| crystal | space group | system | method | remark | result |
|---|---|---|---|---|---|
| scandium aluminate | Pna21, no. 33 | - | r2SCAN | - | net magnetic moment 0.00 μB/atom |
| ruthenium | P63/mmc, no. 194 | - | r2SCAN | - | absorption of a small sphere in water (400 to 700 nm) 5.5 μm²/μm³; absorption of a small sphere in water (700 to 1350 nm) 2.1 μm²/μm³ |
| Cd2Sn2PAs3 | C2 | - | TPSSh | - | calculated band gap 0.35 eV |
| V4Ga2O9 | C2/c, no. 15 | - | r2SCAN+U | - | mean Bader charge (Ga) 1.99 e; mean Bader charge (V) 1.95 e; mean Bader charge (O) -1.31 e |
| CoBa2O4 | Pnma, no. 62 | - | r2SCAN+U | - | electron mass (along a) 5.8 m_e; electron mass (along b) 42 m_e |
| scheelite CaWO4(112) covered by rhombohedral PdCoO2(0001), coincidence cell 3 | - | - | r2SCAN+rVV10 | this method failed a lab check: work of separation | work of separation 1.35 J/m² |
| AlInO3 | P63/mmc, no. 194 | - | r2SCAN | - | volume 10.9 Å³/atom |
| Ba6Sb2I3Br | C2/m, no. 12 | - | r2SCAN+rVV10 | - | volume 42.3 Å³/atom |
| NiCaSb | I41md, no. 109 | - | r2SCAN | - | interband ε2 (3 eV) 4.0; interband ε2 (5 eV) 6.9 |
| IrNiScSi3 | I4/mmm, no. 139 | 193Ir Mössbauer spectroscopy | r2SCAN | - | isomer shift against Ir metal (Ir) 0.16 mm/s |
| TlTe2O6 | Fd-3m, no. 227 | - | HSE06 | - | calculated band gap with spin-orbit coupling 0.00 eV |
| GaAs0.75Sb0.25/Al0.625Ga0.375As0.75Sb0.25 interface on a (001) GaAs substrate | - | - | HSE06 with spin–orbit coupling | - | electron barrier from the first layer into the second 0.193 eV; hole barrier from the first layer into the second 0.285 eV; calculated first layer's gap 0.941 eV; calculated second layer's gap 1.420 eV |